First-principles data

According to DFT (PBEsol), trigonal NaLi5Sb2 (P3m1, #156) has a mean electronic dielectric constant ε∞ of 8.331, an average linear thermal expansion coefficient at 300 K of 24.26 10⁻⁶/K, a CTE perpendicular to c at 300 K of 24.82 10⁻⁶/K, a CTE ∥ c at 300 K of 23.13 10⁻⁶/K, a heat-capacity-weighted average of the mode Grüneisen parameters at 300 K of 1.110 and a Cp at 300 K of 184.08 J/(mol K).